PBEsol predicts that CsOsBr6 (R-3m) has a unit-cell volume (hexagonal axes) of 846.7 Å³ and a number of formula units Z of 3.

PBEsol predicts that Zn4Te2SSe (Amm2) has a unit-cell volume of 387.3 Å³ and a number of formula units Z of 2.

PBEsol gives vanadium pentoxide (I4/mmm) a unit-cell volume (Z = 2) of 214.8 Å³.

HSE06+D3(BJ) gives 1T-palladium diselenide a unit-cell volume (3 atoms) of 55.67 Å³.

MS1 gives cobaltite (cobalt sulfarsenide) a unit-cell volume (Z = 4) of 172.2 Å³.

PBE predicts that potassium iridium platinum boride (KIrPtB2) (Fdd2) has a unit-cell volume of 625.2 Å³, a number of formula units Z of 8 and a volume per atom of 15.63 Å³.

r2SCAN gives LuIr3B2 (P6/mmm) a unit-cell volume of 79.02 Å³ and a number of atoms in the cell of 6.

r2SCAN predicts that CsNaBaH4 (I4mm) has a unit-cell volume of 281.3 Å³ and a number of atoms in the cell of 14.

r2SCAN gives CsTlCu2I4 (I222) a unit-cell volume (Z = 2) of 673.4 Å³.

r2SCAN+rVV10 gives Cs2Li5Bi2 (P-3m1) a unit-cell volume (9 atoms) of 302.0 Å³.

r2SCAN gives the Sr-Sc-Ni compound Sr2ScNi9 (R-3m) a unit-cell volume (hexagonal axes, 36 atoms) of 522.0 Å³.

r2SCAN gives Li2AgAsSeS3 (Cm) a unit-cell volume (Z = 2) of 344.7 Å³.

MACE-MPA-0 (machine-learned potential) predicts that the Mg-Au-Ag compound Mg6AuAg (I4/mmm) (remark: doubtful) has a unit-cell volume of 315.5 Å³ and a number of atoms in the cell of 16.

LDA gives the Zn-Sn compound ZnSn2 (C2/m) a unit-cell volume of 134.2 Å³ and a number of atoms in the cell of 6.

r2SCAN+U predicts that magnesium manganese oxide (Mg8Mn3O11) (R-3m) has a unit-cell volume (hexagonal axes, 66 atoms) of 644.2 Å³.

r2SCAN predicts that hcp Al (P63/mmc) has a unit-cell volume of 32.04 Å³ and a number of atoms in the cell of 2.

r2SCAN gives Mn4GeSb (P4mm) a unit-cell volume of 103.8 Å³, a number of formula units Z of 1 and a volume per atom of 17.30 Å³.

PET-MAD-S 1.6 (machine-learned potential) gives lithium bismuthate (R-3c) a unit-cell volume (hexagonal axes) of 356.2 Å³, a number of formula units Z of 6 and a volume per atom of 11.87 Å³.

r2SCAN predicts that copper yttrium gallium sulfide (Cu2YGaS4) (I-4) has a unit-cell volume of 332.8 Å³ and a number of formula units Z of 2.

PBE gives LuCr4Cd8 (I4/mmm) a unit-cell volume (Z = 2) of 533.0 Å³.

PBEsol gives the Ir-Cu compound IrCu (C2/m) a unit-cell volume (20 atoms) of 270.1 Å³.

PBEsol gives the La-Ni-Zn compound LaNiZn (P-62m) a unit-cell volume of 170.8 Å³ and a number of formula units Z of 3.

PBEsol predicts that thortveitite-type Ca2As2O7 (C2/m) has a unit-cell volume (22 atoms) of 318.2 Å³ and a volume per atom of 14.46 Å³.

r2SCAN predicts that GeSnO3 (Amm2) has a unit-cell volume of 132.8 Å³ and a number of formula units Z of 2.